Simulation summary

Formula  Space group  Method  Cell volume [Å³]  Number of formula units Z
TaNb₂CN₂  Cm, #8  r²SCAN  132.4  2